First-principles data

Q: What does r2SCAN give for Zr2CoSn2 (C2/m)?
A: The stiffness matrix element C11 is 214 GPa, the stiffness matrix element C12 is 70.6 GPa, the stiffness matrix element C13 is 54.8 GPa, the stiffness matrix element C22 is 169 GPa, the stiffness matrix element C23 is 105 GPa and the stiffness matrix element C33 is 179 GPa.

Task: estimate the r2SCAN result for tetragonal Y8Sn5P (#82).
Answer: stiffness matrix element C11 129 GPa, stiffness matrix element C12 43.9 GPa, stiffness matrix element C13 29.7 GPa, stiffness matrix element C33 119 GPa, stiffness matrix element C44 25.7 GPa and stiffness matrix element C66 33.5 GPa

Task: estimate the r2SCAN result for orthorhombic W2MoNiB3 (#63).
Answer: stiffness matrix element C44 209 GPa, stiffness matrix element C55 240 GPa and stiffness matrix element C66 247 GPa

Q: What does r2SCAN give for NbMn6Ge6 (P6/mmm)?
A: The stiffness matrix element C11 is 312 GPa, the stiffness matrix element C12 is 78.7 GPa, the stiffness matrix element C13 is 65.6 GPa, the stiffness matrix element C33 is 301 GPa and the stiffness matrix element C44 is 88.6 GPa.

Task: estimate the r2SCAN result for orthorhombic Ni5In (#65).
Answer: stiffness matrix element C11 251 GPa, stiffness matrix element C12 149 GPa, stiffness matrix element C13 150 GPa, stiffness matrix element C22 235 GPa, stiffness matrix element C23 154 GPa and stiffness matrix element C33 242 GPa

Q: What does r²SCAN+rVV10 give for monoclinic Ca2BiF (#14)?
A: The stiffness matrix element C11 is 107 GPa, the stiffness matrix element C12 is 29.7 GPa, the stiffness matrix element C13 is 21.1 GPa, the stiffness matrix element C22 is 84.7 GPa, the stiffness matrix element C23 is 26.5 GPa and the stiffness matrix element C33 is 60.9 GPa.

Q: What does r²SCAN+rVV10 give for orthorhombic Ba4Ag4Si2Te9 (#55)?
A: The stiffness matrix element C44 is 18.8 GPa, the stiffness matrix element C55 is 23.7 GPa and the stiffness matrix element C66 is 22.4 GPa.

Q: What does r²SCAN+rVV10 give for Ca2Sc3Sb4 (P21/c)?
A: The stiffness matrix element C44 is 36.7 GPa, the stiffness matrix element C55 is 35.7 GPa, the stiffness matrix element C66 is 43.4 GPa, the stiffness matrix element C15 is 10.4 GPa, the stiffness matrix element C25 is -1.6 GPa and the stiffness matrix element C35 is 8.9 GPa.